Simulation summary

Calculations on H as an interstitial at the interface of MoSi2(110) on Si(001) (1.12×10¹⁴ per cm²) with DFT-r2SCAN (remark: an idealized interface; this method failed its lab check) yield an electron SBH of 0.56 eV and a Schottky barrier height to p-type material, φBp of 0.22 eV.